DFT results

Crystal, Space group, Functional, net magnetic moment μ [μ_B/atom]
Cu2ZnSiSe2S2, "C2, No. 5", DFT (r2SCAN), 0.00
ZnNiO3, "R-3, No. 148", r2SCAN+rVV10, 0.00
Ca5GeSi2, "I4/mcm, No. 140", DFT (r2SCAN), 0.00
BaCuFeO3, P2/c, r2SCAN+U, 0.00
thiospinel CuRh2S4, -, optB88-vdW, 0.00
MnFe4Hg, "P4/nmm, No. 129", DFT (r2SCAN), 2.42
Pt8Ir2Te3Se17, "Pm, No. 6", DFT (r2SCAN), 0.00
HfOs, Pm-3m, DFT (r2SCAN), 0.00
Lu4Zr3O12, "P-1, No. 2", DFT (r2SCAN), 0.00
MnFe5CoGe, P2/m, hybrid DFT (HSE06), 2.48
Cs3BP2, C2/c, HSE06+D3, 0.00
Sr2InMoO6, P21/c, r2SCAN+U, 0.10